DFT results

formula & space group & theory & result \\
\hline
Na$_{2}$Ni$_{3}$S$_{4}$ & Fddd, no. 70 & DFT-r2SCAN & unit cell volume 1299 Å³; number of atoms in the cell 72 \\
UNpNiOs & F$\bar{4}$3m, no. 216 & DFT-r2SCAN & unit cell volume 258.1 Å³; number of atoms in the cell 16 \\
Mg$_{2}$HgZnS$_{4}$ & I$\bar{4}$2m, no. 121 & DFT-r2SCAN & cell volume 360.3 Å³; number of atoms in the cell 16 \\
NiPb & P4/nmm, no. 129 & DFT-r2SCAN & conventional cell volume 415.8 Å³; number of atoms in the cell 20 \\
Fe$_{3}$GaN & Cmcm, no. 63 & DFT-r2SCAN & unit cell volume 222.8 Å³; number of formula units Z 4 \\
Au3Cd4 & I4/mmm & DFT-HSE06 & cell volume 273.4 Å³; number of formula units Z 2 \\
Ti2MnB2 & Cmmm & SevenNet-0 (machine-learned potential) & volume of the unit cell (Z = 2) 103.1 Å³; volume per atom 10.31 Å³ \\
NdMnSiF & P4/nmm, no. 129 & DFT-r2SCAN & cell volume V 139.0 Å³; number of atoms in the cell 8 \\
TaNb$_{3}$O$_{8}$ & P2/m, no. 10 & DFT-PBEsol & conventional cell volume 140.0 Å³; number of atoms in the cell 12; volume per atom 11.67 Å³ \\
CoNi$_{2}$Zn & P4/mmm, no. 123 & DFT-PBEsol & volume of the conventional unit cell (Z = 1) 43.76 Å³ \\
L21 Pd$_{2}$ZrIn & - & BEEF-vdW & unit-cell volume (16 atoms) 296.0 Å³; volume per atom 18.50 Å³ \\
Mg$_{2}$MoO$_{4}$ & Fd$\bar{3}$m, no. 227 & DFT-r2SCAN & cell volume V (56 atoms) 618.8 Å³; volume per atom 11.05 Å³ \\